DFT results

crystal & space group & case & functional & result \\
\hline
orthorhombic CuLaBaS$_{2}$Se & Cmcm & +1.5% biaxial strain in the (100) plane & PBEsol & strain energy E$_{s}$ 2.667 meV atom⁻¹; average in-plane normal stress (+ tensile, − compressive) 1.231 GPa \\
monoclinic Al$_{2}$NaS$_{3}$I & Cm & -0.75% biaxial strain in the (001) plane & r2SCAN+rVV10 & strain energy E$_{s}$ 0.659 meV atom⁻¹; average in-plane normal stress (+ tensile, − compressive) -0.549 GPa \\
tetragonal Ga$_{2}$Se$_{2}$Te & I4$_{1}$md & +4.5% biaxial strain in the (100) plane, other dimensions held & PBEsol & strain energy E$_{s}$ 18.66 meV atom⁻¹; average in-plane normal stress (+ tensile, − compressive) 2.168 GPa \\
cubic Ni$_{7}$V & Fm$\bar{3}$m & +2% biaxial strain in the (001) plane & PET-OMat-S (machine-learned potential) & strain energy E$_{s}$ 5.951 meV atom⁻¹; average in-plane normal stress (+ tensile, − compressive) 4.172 GPa \\
orthorhombic Zn$_{2}$HgMgTe$_{4}$ & Amm2 & +1% biaxial strain in the (010) plane & PBEsol & strain energy E$_{s}$ 1.403 meV atom⁻¹; average in-plane normal stress (+ tensile, − compressive) 0.783 GPa \\
hexagonal Ga2S3 & P61 & +2% biaxial strain in the (11-20) plane & PET-OMat-S (machine-learned potential) & strain energy E$_{s}$ 4.303 meV atom⁻¹; average in-plane normal stress (+ tensile, − compressive) 1.448 GPa \\
NbPO5 & P4/nmm & +1.6% biaxial strain in the (100) plane, other dimensions held & r2SCAN & strain energy E$_{s}$ 4.898 meV atom⁻¹; average in-plane normal stress (+ tensile, − compressive) 3.840 GPa \\
tetragonal Ge$_{9}$Sn & I$\bar{4}$ & -0.8% biaxial strain in the (001) plane & r2SCAN & strain energy E$_{s}$ 1.413 meV atom⁻¹; average in-plane normal stress (+ tensile, − compressive) -1.040 GPa \\
orthorhombic SnHgCu$_{2}$Se$_{2}$Te$_{2}$ & Fmm2 & +1% uniaxial strain along [010] & SevenNet-0 (machine-learned potential) & strain energy E$_{s}$ 0.238 meV atom⁻¹; uniaxial tensile stress (negative in compression) 0.261 GPa \\
monoclinic Si$_{4}$GeSn$_{3}$ & P2 & -1.2% uniaxial strain along [001] & GFN1-xTB (tight binding) & strain energy E$_{s}$ 0.648 meV atom⁻¹; uniaxial tensile stress (negative in compression) -0.672 GPa \\
monoclinic Na$_{5}$HF$_{4}$ & C2/m & +1% biaxial strain in the (010) plane, other dimensions held & PBEsol & strain energy E$_{s}$ 0.363 meV atom⁻¹; average in-plane normal stress (+ tensile, − compressive) 1.001 GPa \\
monoclinic HgCd$_{4}$S$_{4}$Te & Cm & -0.8% biaxial strain in the (001) plane & r2SCAN & strain energy E$_{s}$ 0.748 meV atom⁻¹; average in-plane normal stress (+ tensile, − compressive) -0.470 GPa \\